We ran r2SCAN on V2RuIr (space group Cmcm) and found that its calculated bandgap is 0.00 eV. When In5KS8 (space group C2/m, #12) is calculated with r2SCAN, the NN In–S separation is 2.44 Å and the NN K–S separation is 3.30 Å. We ran HSE06 on the (110) face of YAP (yttrium orthoaluminate) (outermost layer O, subsurface a half layer of O and Y, from the bulk band edges) and found that its surface EA is 0.36 eV. We ran r2SCAN+rVV10 on KSb2Se4 (space group P-1) and found that its occupied Se 4p band centre relative to the VBM is -2.54 eV.